DFT results

Compound  Space group  Theory  Result
KHg2RuBr8  P-1  r2SCAN+rVV10 shifted to the HSE06 gap  calculated E$_{onset}$ − E$_g$ 0.08 eV; photon energy hν at the 10 per micron onset of direct absorption 3.32 eV; direct optical absorption coefficient α at λ = 589 nm 1.8 per μm; ideal solar cell efficiency for a 0.5 μm thick absorber with direct absorption only 15.0 %
ordered W$_{0.5}$Mo$_{0.5}$Te$_2$  Cmm2  r2SCAN and r2SCAN+rVV10  largest linear electro-optic coefficient 0.69 pm/V; maximum n³r 18.9 pm/V; max. EO figure of merit n³r/ε$_r$ (ε$_r$ parallel to the field) 1.59 pm/V
AuB$_2$Ir$_2$  I4/mmm  r2SCAN meta-GGA  11 component of the elastic stiffness tensor in Voigt notation 357 GPa; 12 component of the elastic stiffness tensor in Voigt notation 127 GPa; 13 component of the elastic stiffness tensor in Voigt notation 176 GPa; 33 component of the elastic stiffness tensor in Voigt notation 344 GPa; 44 component of the elastic stiffness tensor in Voigt notation 107 GPa; 66 component of the elastic stiffness tensor in Voigt notation 74.9 GPa
Co$_3$Ga$_2$Ti  P-3m1  r2SCAN meta-GGA  average Bader volume of Ti 9.1 Å³; average Bader volume of Co 12.9 Å³; average Bader volume of Ga 12.3 Å³